Simulation summary

DFT (r2SCAN) gives TaAu (P4/nmm, no. 129) a spectral position of the reflectivity minimum of 400 nm and a reflectance at the local minimum of the reflection spectrum of 48 %.
r²SCAN+rVV10 predicts that the (101) surface plane of NaCdSb (Pnma, no. 62) (NaSb termination above Na) has a scalar surface stress ½ Tr f (positive if tensile) of 0.3 N/m.
r²SCAN+rVV10 gives the (110) surface plane of Pb3Bi2Te6 (C2/m, no. 12) a surface formation energy of 0.3 J/m^2.
r²SCAN shifted to the HSE06 gap gives Li2InAlF6 (Imm2, no. 44) a na(589 nm) of 1.62, a refractive index at 589 nm for light polarized along b of 1.61 and a refractive index nc at 589 nm of 1.62.
r²SCAN+rVV10 with HSE06 band edges predicts that S on Bi's site in KBiS2 (R-3m) (remark: further charges may be stable) has a ZPL (e⁻ capture at q = 0) of 1.08 eV, an E_rel (e⁻ capture at q = 0) of 0.58 eV, a ⟨ħω⟩ (e⁻ capture, initial q = 0) of 19 meV, a lower-bound Huang-Rhys factor for capture of an electron by the defect with charge 0 of 29.9, a classical nonradiative multiphonon (NMP) barrier for electron capture in charge state 0 of 0.11 eV and a free-to-bound emission peak (radiative electron capture, initial q = 0) of 0.50 eV.
DFT (r2SCAN) predicts that LaFe4Si4 (I4/m, no. 87) has an electric field gradient Vzz at Si of -3.61 ×10²¹ V/m² and a η of the EFG at Si of 0.70.
r²SCAN+rVV10 predicts that C2H5BrN6PbS (P21/c) has a ΔE_hull of 262 meV/atom, a cohesive energy Ec of 4.07 eV per atom, a ρ_calc of 3.57 g/cm³ and a SOC-corrected formation energy of -0.077 eV per atom.
MGGAC gives In8P7As (Fmm2, no. 42) a hole eff. mass (directional harmonic avg.) of 0.230 m_e.
DFT (r2SCAN) gives GdLuO2(O2) (Cm, no. 8) a ρ_calc of 8.56 g/cm³, an E_compound − E_competing phases of 26 meV/atom and a cohesive energy Ec of 6.43 eV per atom.
rev-vdW-DF2 predicts that CsCl-type TiFe has a bulk modulus B0 of 203 GPa.
DFT (r2SCAN) gives MgNbPd6 (P4/mmm) a CIELAB lightness of 83, a CIELAB red-green coordinate a* of -1, a b* of 1 and a C* (CIELAB color) of 2.
hybrid DFT (HSE06) gives the (11-1) surface plane of Sr3CuRhO6 (C2/c, no. 15) (Sr termination above Sr and 2 O, from the bulk band edges) a surface electron affinity (EA) of 2.2 eV.
r²SCAN+U gives Zn3V9O16 (C2, no. 5) a theoretical Eg (direct) of 0.81 eV.
DFT (r2SCAN) gives AuO (C2/c, no. 15) (at T = 300 K) an a-axis κph within one 100 nm crystallite of 11 W/(m·K), a lattice thermal conductivity along the b axis within a single 100 nm grain of 4.3 W/(m·K) and a lattice thermal conductivity along the c axis within a single 100 nm grain of 14 W/(m·K).
DFT (PBEsol) gives In7As5Sb2 (I-4m2, no. 119) a formation energy from the elements of -0.1 eV per atom.
r²SCAN+rVV10 predicts that Gd3SiSe2 (Immm, no. 71) has a dNN(Gd–Si) of 2.86 Å and a dNN(Gd–Se) of 2.91 Å.
DD-RSH-CAM gives a Se_Te center in In2TeSe2 (I4_1md, no. 109) an ε(0/-2) − Ev of 2.61 eV and an Ec − ε(0/-2) of 0.09 eV.
DFT (r2SCAN) gives W2N (P63/mmc) a mean Bader charge on tungsten atoms of 0.75 e and a mean Bader charge on nitrogen atoms of -1.50 e.
DFT (r2SCAN) gives P substituting for Se (next to 1 Pb and 5 Sn) in PbSn3Se4 (Cmmm) (1 in 16) an a of 8.469 Å, a unit cell dimension b of 12.08 Å, a c lattice constant of 4.287 Å, an average distance from the dopant site to its 6 nearest neighbors of 2.864 Å and a volume change per atom of -1.523 %.
DFT (r2SCAN) predicts that Cu2SiS3 (Fdd2) (at 300 K) has a phonon frequency below which 50% of the heat is carried for a grain size of 100 nm of 47 cm⁻¹ and a phonon frequency below which 90% of the heat is carried for a grain size of 100 nm of 67 cm⁻¹.
HSE06 with spin–orbit coupling gives valence-band holes in molybdenum sulfide selenide (MoSeS) (P-3m1, no. 164) a Seebeck coefficient at 600 K and a carrier concentration of 1e+18 cm⁻³ of 570 uV/K, a Seebeck coefficient at 600 K and a carrier concentration of 1e+19 cm⁻³ of 372 uV/K, a Seebeck coefficient at 600 K and a carrier concentration of 1e+20 cm⁻³ of 181 uV/K and a Seebeck coefficient at 600 K and a carrier concentration of 1e+21 cm⁻³ of 39 uV/K.
DFT (r2SCAN) gives the (101) surface of ScCo2Sn2 (Pmmn) an E_vac − EF of 4.5 eV.
DFT (r2SCAN) predicts that PbAl2Si2O8 (C2/c, no. 15) has a Fröhlich coupling constant α for electrons of 4.77, a stabilisation energy of the electron polaron of 226 meV, a polaron mass for electrons of 3.8 m_e, a hole–LO-phonon Fröhlich coupling αh of 17.4 and an average LO phonon energy of 44 meV.
r²SCAN shifted to the HSE06 gap gives AgPdAs2O7 (C2, no. 5) a theoretical absorption edge offset above Eg of 0.09 eV, a direct-transition absorption onset at α = 10 × 10⁴ cm⁻¹ of 1.55 eV, a direct absorption coefficient at 589 nm of 19 per μm and an ideal solar cell efficiency for a 0.5 μm thick absorber with direct absorption only of 29.9 %.